Calculated properties

Co2(TeO3)F2 (Pnma) / r2SCAN+U / shortest Te–O bond length: 1.87 Å / shortest Co–O bond length: 2.03 Å / shortest Co–F bond length: 2.09 Å
MgMoSn4 (#140) / r2SCAN meta-GGA / shortest Mg–Mo bond length: 2.80 Å / shortest Mo–Sn bond length: 2.90 Å
CsMn2GeI8 (#12) / r2SCAN+U+rVV10 / shortest Mn–I bond length: 2.65 Å / shortest Ge–I bond length: 2.86 Å / shortest Cs–I bond length: 3.81 Å
Cs3SrMn2Br9 (#164) / r2SCAN+U+rVV10 / shortest Mn–Br bond length: 2.66 Å / shortest Sr–Br bond length: 2.94 Å / shortest Cs–Br bond length: 3.87 Å
Zr4CoCu3 (#25) / r2SCAN meta-GGA / Cu–Cu nearest-neighbor distance: 2.57 Å / shortest Co–Cu bond length: 2.63 Å / shortest Zr–Co bond length: 2.70 Å / shortest Zr–Cu bond length: 2.71 Å
C12N2Br2F8 (#14) / r2SCAN+rVV10 / N–N nearest-neighbor distance: 1.27 Å / shortest C–F bond length: 1.33 Å / C–C nearest-neighbor distance: 1.38 Å / shortest C–N bond length: 1.39 Å / shortest C–Br bond length: 1.86 Å
MnNi4Si (C2/m) / r2SCAN meta-GGA / shortest Ni–Si bond length: 2.43 Å / shortest Mn–Ni bond length: 2.46 Å
Ba4NiO6 (#167) / r2SCAN+U / shortest Ni–O bond length: 1.97 Å / shortest Ba–O bond length: 2.60 Å
NaTbO2 (#141) / r2SCAN meta-GGA / shortest Tb–O bond length: 2.30 Å / shortest Na–O bond length: 2.32 Å
Sc4Cr2Al3C3 (#15) / r2SCAN meta-GGA / shortest Cr–C bond length: 1.99 Å / shortest Sc–C bond length: 2.24 Å / Al–Al nearest-neighbor distance: 2.64 Å
BaNiPdO4 (Imma) / r2SCAN+U / shortest Pd–O bond length: 2.03 Å / shortest Ni–O bond length: 2.12 Å / shortest Ba–O bond length: 2.38 Å
LaB2O4Cl (#2) / r2SCAN meta-GGA / shortest B–O bond length: 1.32 Å / shortest La–O bond length: 2.41 Å / shortest B–Cl bond length: 2.86 Å
Ag3NbTe2S2 (Cmm2) / r2SCAN+rVV10 / shortest Nb–S bond length: 2.32 Å / shortest Ag–S bond length: 2.51 Å / shortest Ag–Te bond length: 2.71 Å
Ca2PuO5 (#15) / r2SCAN meta-GGA / shortest Pu–O bond length: 1.98 Å / shortest Ca–O bond length: 2.27 Å
Cs2TiI4Cl2 (#12) / r2SCAN+rVV10 / shortest Ti–Cl bond length: 2.31 Å / shortest Ti–I bond length: 2.78 Å / shortest Cs–Cl bond length: 3.59 Å
Na3La2UTe6 (C2/m) / r2SCAN+rVV10 / shortest U–Te bond length: 3.18 Å / shortest La–Te bond length: 3.22 Å / shortest Na–Te bond length: 3.24 Å